First-principles data

## Au2AgY4 in R-3m, No. 166
r2SCAN results
field gradient Vzz (Ag): 1.15 ×10²¹ V/m²
field gradient's asymmetry (Ag): 0.00

## Ti2PdIn in P21/m
r2SCAN results
field gradient Vzz (Pd): -2.89 ×10²¹ V/m²
field gradient's asymmetry (Pd): 0.88
quadrupole coupling size (Pd): 46.2 MHz
highest NQR line (Pd): 12.5 MHz
field gradient Vzz (In): 8.38 ×10²¹ V/m²
field gradient's asymmetry (In): 0.47

## Cs2NaSb in P63/mmc
r2SCAN+rVV10 results
field gradient Vzz (Cs): -2.44 ×10²¹ V/m²
field gradient's asymmetry (Cs): 0.00
quadrupole coupling size (Cs): 0.203 MHz
highest NQR line (Cs): 0.043 MHz
field gradient Vzz (Na): 1.73 ×10²¹ V/m²
field gradient's asymmetry (Na): 0.00

## In3Rh2MgCa2 in Cm, No. 8
r2SCAN results
field gradient Vzz (Mg): 1.19 ×10²¹ V/m²
field gradient's asymmetry (Mg): 0.48
quadrupole coupling size (Mg): 5.73 MHz
highest NQR line (Mg): 1.65 MHz

## Pa2IBr8 in C2/m
r2SCAN+rVV10 results
field gradient Vzz (I): 28.2 ×10²¹ V/m²
field gradient's asymmetry (I): 0.31
quadrupole coupling size (I): 469 MHz
highest NQR line (I): 138 MHz

## TlAsTeO6 in P312, No. 149
r2SCAN results
field gradient Vzz (Tl): -11.4 ×10²¹ V/m²
field gradient's asymmetry (Tl): 0.00
field gradient Vzz (As): 1.26 ×10²¹ V/m²
field gradient's asymmetry (As): 0.00
quadrupole coupling size (As): 9.48 MHz
highest NQR line (As): 4.74 MHz

## MgYLa2O in P4/mmm, No. 123
r2SCAN+rVV10 results
field gradient Vzz (Mg): 0.40 ×10²¹ V/m²
field gradient's asymmetry (Mg): 0.00
quadrupole coupling size (Mg): 1.94 MHz
highest NQR line (Mg): 0.582 MHz
field gradient Vzz (O): -0.41 ×10²¹ V/m²
field gradient's asymmetry (O): 0.00

## Pt3MgSr3 in Cmcm, No. 63
r2SCAN results
field gradient Vzz (Mg): 3.02 ×10²¹ V/m²
field gradient's asymmetry (Mg): 0.80
quadrupole coupling size (Mg): 14.5 MHz
highest NQR line (Mg): 3.97 MHz

## Ba3RhGa3 in C2/m
r2SCAN results
field gradient Vzz (Rh): -6.26 ×10²¹ V/m²
field gradient's asymmetry (Rh): 0.16

## Ga3Rh2Sr4 in C2/m, No. 12
r2SCAN results
field gradient Vzz (Rh): -7.70 ×10²¹ V/m²
field gradient's asymmetry (Rh): 0.66

## GaAgBaGe2 in I-4m2, No. 119
r2SCAN results
field gradient Vzz (Ba): 3.70 ×10²¹ V/m²
field gradient's asymmetry (Ba): 0.00
quadrupole coupling size (Ba): 21.1 MHz
highest NQR line (Ba): 10.6 MHz
field gradient Vzz (Ag): -3.10 ×10²¹ V/m²
field gradient's asymmetry (Ag): 0.00

## C11H11AgN2O3S in P-1, No. 2
r2SCAN+rVV10 results
field gradient Vzz (Ag): -20.3 ×10²¹ V/m²
field gradient's asymmetry (Ag): 0.63
field gradient Vzz (S): 0.69 ×10²¹ V/m²
field gradient's asymmetry (S): 0.85
quadrupole coupling size (S): 1.16 MHz
highest NQR line (S): 0.645 MHz

## InAuCuRh in Pmmm, No. 47
r2SCAN results
field gradient Vzz (Rh): -5.39 ×10²¹ V/m²
field gradient's asymmetry (Rh): 0.31
field gradient Vzz (Cu): -3.05 ×10²¹ V/m²
field gradient's asymmetry (Cu): 0.99
quadrupole coupling size (Cu): 16.2 MHz
highest NQR line (Cu): 9.32 MHz

## TlRb3Cs2Cl6 in C2/m, No. 12
r2SCAN+rVV10 results
field gradient Vzz (Cs): -1.71 ×10²¹ V/m²
field gradient's asymmetry (Cs): 0.98
quadrupole coupling size (Cs): 0.142 MHz
highest NQR line (Cs): 0.027 MHz
field gradient Vzz (Tl): -1.75 ×10²¹ V/m²
field gradient's asymmetry (Tl): 0.95

## MnCu2Cl6 in P21/c, No. 14
r2SCAN+U results
field gradient Vzz (Cu): -15.5 ×10²¹ V/m²
field gradient's asymmetry (Cu): 0.03
quadrupole coupling size (Cu): 82.6 MHz
highest NQR line (Cu): 41.3 MHz
field gradient Vzz (Mn): 6.67 ×10²¹ V/m²
field gradient's asymmetry (Mn): 0.30

## C21H15FO in C2, No. 5
r2SCAN+rVV10 results
field gradient Vzz (O): -17.1 ×10²¹ V/m²
field gradient's asymmetry (O): 0.88
quadrupole coupling size (O): 10.6 MHz
highest NQR line (O): 2.85 MHz
field gradient Vzz (F): 27.2 ×10²¹ V/m²
field gradient's asymmetry (F): 0.18

## AlMg15 in P-6m2, No. 187
r2SCAN results
field gradient Vzz (Al): 0.04 ×10²¹ V/m²

## PtNi2Sc4 in R-3m, No. 166
r2SCAN results
field gradient Vzz (Ni): -0.16 ×10²¹ V/m²
field gradient's asymmetry (Ni): 0.00
quadrupole coupling size (Ni): 0.624 MHz
highest NQR line (Ni): 0.312 MHz

## AuPdTi3 in I4mm, No. 107
r2SCAN results
field gradient Vzz (Pd): -9.82 ×10²¹ V/m²
field gradient's asymmetry (Pd): 0.01
quadrupole coupling size (Pd): 157 MHz
highest NQR line (Pd): 47.0 MHz

## Rh5NpCaP2 in P4/mmm, No. 123
r2SCAN results
field gradient Vzz (Ca): -3.25 ×10²¹ V/m²
field gradient's asymmetry (Ca): 0.07
quadrupole coupling size (Ca): 3.21 MHz
highest NQR line (Ca): 0.687 MHz
field gradient Vzz (P): 5.33 ×10²¹ V/m²
field gradient's asymmetry (P): 0.03

## Rb3Ce(AsO4)2 in P-3m1
r2SCAN+U results
field gradient Vzz (As): -8.11 ×10²¹ V/m²
field gradient's asymmetry (As): 0.00
quadrupole coupling size (As): 61.0 MHz
highest NQR line (As): 30.5 MHz

## Mg3WRh4 in P4/mmm
r2SCAN results
field gradient Vzz (W): 8.32 ×10²¹ V/m²
field gradient's asymmetry (W): 0.00

## NiCaSr3 in P21/m, No. 11
r2SCAN results
field gradient Vzz (Ca): 0.19 ×10²¹ V/m²
field gradient's asymmetry (Ca): 0.28
quadrupole coupling size (Ca): 0.189 MHz
highest NQR line (Ca): 0.040 MHz
field gradient Vzz (Ni): -2.79 ×10²¹ V/m²
field gradient's asymmetry (Ni): 0.05

## yttrium trifluoride in P63cm, No. 185
r2SCAN results
field gradient Vzz (Y): -3.79 ×10²¹ V/m²
field gradient's asymmetry (Y): 0.94